DFT results

Task: estimate the r2SCAN+rVV10 result for SiB0.109N1.065 glass (mass density 2.811 g cm⁻³) (remark: a learned potential made the glass).
Answer: ion-clamped dielectric constant 5.78 and εs 10.5

Q: What does r2SCAN+rVV10 give for aluminum silicon oxide glass (Al0.52Si0.48O1.74) (remark: a learned potential made the glass)?
A: The ion-clamped dielectric constant is 2.44 and the εs is 5.97.

Task: estimate the r2SCAN+rVV10 result for amorphous P13S63Se24 (remark: a learned potential made the glass).
Answer: ion-clamped dielectric constant 5.13 and εs 6.19

Task: estimate the r2SCAN+rVV10 result for MgSiON glass (22.2 at.% Mg, 22.2 at.% Si, 33.3 at.% O and 22.2 at.% N) (remark: a learned potential made the glass).
Answer: ion-clamped dielectric constant 3.18 and εs 8.97

Task: estimate the r2SCAN+rVV10 result for Si0.221B0.147C0.632:H glass (32 at.% H, mass density 2.327 g cm⁻³) (remark: a learned potential made the glass).
Answer: ion-clamped dielectric constant 5.81 and εs 7.83

Task: estimate the r2SCAN+rVV10 result for tin silicon aluminum oxide glass (Sn0.8Si0.12Al0.08O1.96) (remark: a learned potential made the glass).
Answer: ion-clamped dielectric constant 3.99 and εs 13.9

Q: What does r2SCAN+rVV10 give for amorphous Si33Te49Se18 (remark: a learned potential made the glass)?
A: The ion-clamped dielectric constant is 7.31 and the εs is 10.9.

Task: estimate the r2SCAN+rVV10 result for Si-doped HfO2 glass (5 cation % Si) (remark: a learned potential made the glass).
Answer: ion-clamped dielectric constant 4.26 and εs 19.3

Q: What does r2SCAN+rVV10 give for aluminum hafnium silicon oxide glass (Al0.86Hf0.07Si0.07O1.57) (remark: a learned potential made the glass)?
A: The ion-clamped dielectric constant is 2.91 and the εs is 9.45.

Q: What does r2SCAN+rVV10 give for amorphous Si94B6 oxide (remark: a learned potential made the glass)?
A: The ion-clamped dielectric constant is 2.14 and the εs is 3.75.

Task: estimate the r2SCAN+rVV10 result for SiAlON glass (37 at.% Si, 5.5 at.% Al, 7.5 at.% O and 50 at.% N) (remark: a learned potential made the glass).
Answer: ion-clamped dielectric constant 3.95 and εs 8.71